DFT results

formula, space group, system, theory, remark, result
AlVO4, F-43m, -, HISS, -, calculated bandgap 5.8 eV
"a-SiO₂–CaO–P₂O₅ (56 mol% SiO₂, 34.1 mol% CaO, 9.9 mol% P₂O₅)", -, -, r2SCAN+rVV10, a learned potential made the glass, average Z*(Ca) 2.37 e; average Z*(O) -1.66 e; average Z*(P) 3.31 e; average Z*(Si) 3.18 e
C₁₂H₁₃N₃O₆, #4, -, DFT-HSE06, -, calculated bandgap 3.1 eV
Pnma ZrPtGe(001) on Pm-3m LaMg(100), -, -, r2SCAN+rVV10, -, separation work 3.65 J m⁻²; d_min (film–substrate) 2.66 Å; contact potential difference Φ(ZrPtGe) − Φ(LaMg) 2.24 eV
C₆H₆N₂O₂, #14, -, r2SCAN+rVV10, -, electric field gradient V_zz at O -14.7 ×10²¹ V/m²; EFG asymmetry parameter η at the O site 0.28; magnitude of e²qQ/h at the O site 9.11 MHz; highest O NQR frequency 2.69 MHz; electric field gradient V_zz at N -4.36 ×10²¹ V/m²; EFG asymmetry parameter η at the N site 0.50
(112)-oriented Cu₅Au₆ surface, #71, -, DFT (LDA), -, surface energy per unit area 1.5 J m⁻²
antifluorite magnesium germanide, #225, -, AFQMC on the volume (against r2SCAN), -, ΔV/V (AFQMC − DFT) -0.2 %
Sr₂Y₂Bi₂P, #139, -, r2SCAN+rVV10, -, electric field gradient V_zz at Bi -17.3 ×10²¹ V/m²; EFG asymmetry parameter η at the Bi site 0.00; magnitude of e²qQ/h at the Bi site 176 MHz; highest Bi NQR frequency 29.4 MHz; electric field gradient V_zz at P 3.58 ×10²¹ V/m²; EFG asymmetry parameter η at the P site 0.00
Sr2CaAl2As4, C2/m, -, r2SCAN+SOC, -, VB spin splitting 0.00 meV; VB spin-splitting coefficient α 0.00 eV Å; spin splitting of the conduction band 0.00 meV; coefficient α of the linear-in-k spin splitting in the conduction band 0.00 eV Å
Tl₂CdZnF₆, #123, P = 4 GPa, DFT-r2SCAN, -, lowest optical phonon frequency at Γ (imaginary shown as negative) 11.31 cm⁻¹; average ε_∞ 3.219; static refractive index n(0) averaged over directions 1.794; Δn (n_e − n_o) 0.004
iron monosilicide, #221, p-type conduction, r2SCAN+SOC, "The undoped crystal's own electrons and holes change the coefficient by 10 μV/K or more up to 10²¹ per cm³ at 300 K, up to 10²¹ at 600 K and up to 10²¹ at 900 K, and the second set's often at heavier doping and lower temperature too. Those values hang on the overlap, and on giving electrons and holes the same relaxation time", peak relaxation-time-normalized power factor at room temperature 8.1 ×10¹⁰ W/(m K² s); peak relaxation-time-normalized power factor at 600 K 18 ×10¹⁰ W/(m K² s); peak relaxation-time-normalized power factor at 900 K 21 ×10¹⁰ W/(m K² s)
Hf₃VN, #221, -, WC, -, calculated bandgap 0.0 eV